We ran r2SCAN on La4InGa3 [R-3m] and found that its conventional cell volume (hexagonal axes) is 668.4 Å³ and its number of formula units Z is 3.
When Ca<sub>3</sub>Au [Pnma] is calculated with PBEsol, the conventional cell volume is 504.4 Å³ and the number of formula units Z is 4.
When TaV<sub>2</sub>Si<sub>6</sub> [C222] is calculated with PBEsol, the cell volume (Z = 2) is 236.7 Å³.
We ran MACE-MPA-0 (machine-learned potential) on ordered In<sub>1.5</sub>Ga<sub>0.5</sub>Se<sub>1.5</sub>S<sub>1.5</sub> [P1] and found that its volume of the conventional unit cell (10 atoms) is 236.6 Å³.
When Hf<sub>3</sub>GeP<sub>2</sub> [Immm] is calculated with r2SCAN, the unit cell volume (Z = 2) is 221.6 Å³.
We ran PET-OMAD-S (machine-learned potential) on Si<sub>2</sub>CN<sub>4</sub> [Aea2] and found that its conventional cell volume is 374.5 Å³ and its number of formula units Z is 4.
We ran MACE-MPA-0 (machine-learned potential) on CaCu<sub>2</sub>O<sub>3</sub> [Pmmn] and found that its conventional cell volume is 153.6 Å³ and its number of atoms in the cell is 12.
When face-centered cubic iridium is calculated with r2SCAN, the unit-cell volume is 56.80 Å³ and the number of atoms in the cell is 4.
When Ca<sub>2</sub>LaNbO<sub>6</sub> [P2<sub>1</sub>] is calculated with r2SCAN, the unit cell volume (Z = 2) is 272.6 Å³ and the volume per atom is 13.63 Å³.
When Sr<sub>4</sub>Ca<sub>3</sub>Nb<sub>8</sub>O<sub>24</sub> [Pm] is calculated with r2SCAN, the unit cell volume is 503.9 Å³, the number of atoms in the cell is 39 and the volume per atom is 12.92 Å³.
When YNiB<sub>2</sub>C<sub>2</sub> [I4/mmm] is calculated with PBE, the unit-cell volume (Z = 8) is 460.8 Å³.
We ran PBEsol on TiV<sub>2</sub>W [Immm] and found that its volume of the unit cell is 115.6 Å³ and its number of atoms in the cell is 8.
When octalithium stannate [R-3] is calculated with rigid-ion Morse (force field), the unit-cell volume (hexagonal axes) is 401.5 Å³ and the number of formula units Z is 3.
When NiFeCo<sub>6</sub> [Cmmm] is calculated with PET-OMat-S (machine-learned potential), the unit-cell volume (Z = 2) is 175.3 Å³ and the volume per atom is 10.96 Å³.
We ran rev-vdW-DF2 on GeInBiSe [P3m1] and found that its cell volume V is 122.4 Å³ and its number of atoms in the cell is 4.
We ran PBEsol on orthorhombic Ag<sub>3</sub>Sn and found that its volume of the conventional unit cell is 145.3 Å³, its number of atoms in the cell is 8 and its volume per atom is 18.16 Å³.
We ran rev-vdW-DF2 on TaWMo<sub>2</sub>Se<sub>8</sub> [P3m1] and found that its unit-cell volume is 250.8 Å³ and its number of formula units Z is 1.
When TaAu [P4/mmm] is calculated with r2SCAN, the unit cell volume (Z = 1) is 34.63 Å³.
When Nb<sub>2</sub>WSi<sub>3</sub>C<sub>6</sub> [P3m1] is calculated with PET-OMat-S (machine-learned potential), the unit cell volume (Z = 1) is 146.6 Å³.
We ran r2SCAN on CdHg2S3 [Cmc21] and found that its unit cell volume is 620.0 Å³ and its number of atoms in the cell is 24.
When Sr<sub>2</sub>CuO<sub>2</sub>Br<sub>2</sub> [I4/mmm] is calculated with r2SCAN+rVV10, the unit-cell volume (14 atoms) is 271.9 Å³.
We ran r2SCAN on TbNi2As2 [I4/mmm] and found that its cell volume V (Z = 2) is 158.8 Å³.
When AuCAs [P63mc] is calculated with r2SCAN+rVV10, the volume of the unit cell is 89.34 Å³ and the number of atoms in the cell is 6.
When Sc<sub>6</sub>Pd<sub>4</sub>AlIn [I4/mmm] is calculated with PET-OMat-S (machine-learned potential), the cell volume is 462.3 Å³, the number of formula units Z is 2 and the volume per atom is 19.26 Å³.